Ga$_{2}$Fe$_{2}$YB [No. 123] | r²SCAN (remark: With all its spins parallel, the crystal lies 59 meV per spin above this order in r2SCAN, which is far more than in the model. So its spins don't follow the model, and none of these values can be relied on) | mean spins with what they induce (Fe): 1.98 μB
MgBiFrTe$_{3}$ [No. 11] | r2SCAN+rVV10 | calculated least direct gap: 1.90 eV | calculated band gap with spin-orbit coupling: 1.01 eV | calculated least direct gap with spin-orbit coupling: 1.15 eV